Computed values

According to DFT-r2SCAN, LuInGa2O6 (Cm, monoclinic) has a unit cell volume of 252.8 Å³ and a number of formula units Z of 2.

At the r²SCAN+rVV10 level, CsTmCdTe3 (Cmcm, orthorhombic) shows a unit cell volume (24 atoms) of 870.7 Å³.